[r²SCAN] LaLiO2 [P21/c]: hydrostatic pressure coefficient of the energy gap = -7.6 meV/GPa, theoretical band gap volume deformation potential = 0.78 eV, theoretical rate of change of the minimum vertical gap with the natural logarithm of volume = 0.44 eV, bulk modulus of elasticity = 103 GPa